a dielectric-dependent hybrid with spin–orbit coupling predicts that the interface of barium titanate with Ba0.5Pb0.5TiO3 on a (001) Ba0.5Pb0.5TiO3 substrate (remark: this method failed a lab check: barrier for electrons) has an electron barrier from the first layer into the second of 0.0331 eV.
DD-RSH-CAM gives Zr at the Sc position (Zr(Sc)) in 2H-copper scandium oxide a transition level above valence band (+1/-1) of 3.46 eV and a transition level below conduction band (+1/-1) of 1.22 eV.
HSEsol gives KIBr2 in R-3m a lowest optical phonon at the zone centre (negative if imaginary) of 13.55 cm⁻¹.
r²SCAN+rVV10 gives Ca2BaP2 in P-3m1 (600 K) a cubic forces at classical thermal displacements percent of harmonic of 26, a four phonon percent of heat carrying phonons scattering of 13 and a tunnelling percent of conductivity of 7.
GGA-PBEsol gives V2Al5Fe in Cmmm a lattice constant a of 5.318 Å, a lattice constant b of 8.004 Å, a lattice constant c of 5.321 Å, a density of 4.291 g/cm³, a mean distance to the nearest neighbour of 2.631 Å and a shortest distance from Al to its first shell of neighbours of 2.603 Å.
DFT-LDA predicts that IrPtGe2 in Pmc21 has a formation energy of -0.47 eV per atom.
r²SCAN predicts that Ru2LiO4 in Pnma has a states at the Fermi level per eV per atom of its element (Ru 4d) of 0.79 and a states at the Fermi level per eV per atom of its element (O 2p) of 0.16.
r²SCAN predicts that PtLa3O7 in Cmcm has a mean on site force constant (La) of 171 N/m, a mean on site force constant (Pt) of 619 N/m and a mean on site force constant (O) of 146 N/m.
r²SCAN gives CaK3HP2O8 in C2/m a density of 2.77 g/cm³, an energy above competing phases of -28 meV/atom and a cohesive energy of 4.98 eV/atom.
HSE06 with spin–orbit coupling predicts that electrons in PdSO4 in C2/c has a Seebeck coefficient at 300 K (doping 1e+18 per cm³) of -647 μV/K, a Seebeck coefficient at 300 K (doping 1e+19 per cm³) of -449 μV/K, a Seebeck coefficient at 300 K (doping 1e+20 per cm³) of -255 μV/K and a Seebeck coefficient at 300 K (doping 1e+21 per cm³) of -92 μV/K.
WC predicts that iridium dioxide in P42/mnm has a density of states within about 0.2 eV of the Fermi level of 0.483 states/eV per atom.
SevenNet-l3i5 (machine-learned potential) gives Mn2Sr2OSe2F2 in I4/mmm a lowest optical phonon at the zone centre (negative if imaginary) of 55.52 cm⁻¹.
r²SCAN predicts that Pu2O2CN2 in P-3m1 has an energy above hull of 0.0 meV/atom, a cohesive energy of 6.28 eV/atom, a density of 8.67 g/cm³ and a formation energy with spin-orbit coupling of -2.058 eV/atom.
r²SCAN gives Al8Ni2Ca in Pbam a plasma frequency of 3.29 eV, a rms Fermi velocity of 4.72 ×10⁵ m/s, a resistivity times mean free path of 23.0 ×10⁻¹⁶ Ω m², a lowest plasma frequency of 2.50 eV, a highest plasma frequency of 4.10 eV and a resistivity times mean free path along best axis of 15.6 ×10⁻¹⁶ Ω m².
r²SCAN predicts that GaK in Pnma has an absorption of a small sphere in water (400 to 700 nm) of 17 μm²/μm³ and an absorption of a small sphere in water (700 to 1350 nm) of 7.6 μm²/μm³.
PET-MAD-S 1.6 (machine-learned potential) predicts that ordered CuInS0.5Te0.5Se in C2 has a bulk modulus of 57 GPa.
r²SCAN predicts that Tb2GeNbN5 in Cmc21 (remark: 4f levels left out) has a calculated least direct gap of 0.83 eV.
r²SCAN+rVV10 predicts that BiSb3S6 in R3m has a magnetic moment of 0.00 μB per atom.
r²SCAN+rVV10 with HSE06 band edges predicts that Te at the Sb position (Te(Sb)) in YSbSe3 in P21/m has a unpaired electrons (charge +1) of 0.00, a unpaired electrons (charge 0) of 1 and a unpaired electrons (charge -1) of 0.00.
r²SCAN+rVV10 gives PdHoLaTe3 in P21/m a quadrupole coupling size (Pd) of 18.5 MHz and a highest NQR line (Pd) of 5.16 MHz.
r²SCAN predicts that a-Co0.89Nb0.11 (remark: a learned potential made the glass) has a density of 8.911 g/cm³, a mean coordination of 12.6, a mean bond length of 2.565 Å and a formation energy of 0.090 eV/atom.
HSE06 with spin–orbit coupling predicts that holes in Zn5TeSe4 in R3m has a Seebeck coefficient at 900 K (doping 1e+18 per cm³) of 496 μV/K, a Seebeck coefficient at 900 K (doping 1e+19 per cm³) of 299 μV/K and a Seebeck coefficient at 900 K (doping 1e+20 per cm³) of 114 μV/K.
r²SCAN predicts that AlCuCoTa in F-43m has an electrons per atom (filled shells, Al 3p) of 2.7 and a band centre from the Fermi level (filled shells, Al 3p) of -3.85 eV.
vdW-DF3-opt1 gives B3P2N in Cmcm a shear modulus (Hill average) of 57.88 GPa, a Young's modulus (Hill average) of 142.6 GPa, a highest zone-centre vibration of the computed cell of 1213 cm⁻¹ and a Poisson's ratio (Hill average) of 0.232.
r²SCAN+U gives CaTi2O4 in Pnma a largest spin moment within a sphere of 0.66 μB and a best other order less best altermagnet of -37 meV per magnetic atom.
r²SCAN+rVV10 gives CdPF6Cl in P1 a volume of 14.0 Å³ per atom.
r²SCAN+U+rVV10 predicts that MnNBr3 in C2/m has an electron effective mass of 5.30 electron masses.
r²SCAN gives the Mössbauer signal from 121Sb nuclei in CuLaSb in P-6m2 an isomer shift against InSb (Sb) of 2.11 mm/s, a quadrupole coupling (Sb) of 3.37 mm/s, a field gradient Vzz (Sb) of -7.69 ×10²¹ V/m² and a field gradient's asymmetry (Sb) of 0.00.
r²SCAN+rVV10 gives Cu2HgSnTe2Se2 in Fmm2 a field gradient Vzz (Cu) of 0.81 ×10²¹ V/m², a field gradient's asymmetry (Cu) of 0.28, a quadrupole coupling size (Cu) of 4.31 MHz, a highest NQR line (Cu) of 2.18 MHz, a field gradient Vzz (Sn) of 2.75 ×10²¹ V/m² and a field gradient's asymmetry (Sn) of 0.11.
HSE06+BSE predicts that C8H14O4 in P1 (1 GPa) has a binding energy of the lowest direct exciton of 3.928 eV, an energy of the lowest bright exciton of 5.937 eV and a refractive index at 589 nm with excitons of 1.679.
r²SCAN gives GaZn16Y2 in R3m an electrons per atom (filled shells, Y 4d) of 3.0, a band centre from the Fermi level (filled shells, Y 4d) of -2.29 eV, an electrons per atom (filled shells, Zn 3d) of 10, a band centre from the Fermi level (filled shells, Zn 3d) of -7.94 eV, an electrons per atom (filled shells, Ga 4s) of 1.6 and a band centre from the Fermi level (filled shells, Ga 4s) of -6.84 eV.
r²SCAN predicts that AlSrIO6 in P-31c has a mean phonon frequency (Sr) of 131 cm-1, a mean phonon frequency (Al) of 420 cm-1, a mean phonon frequency (I) of 285 cm-1 and a mean phonon frequency (O) of 483 cm-1.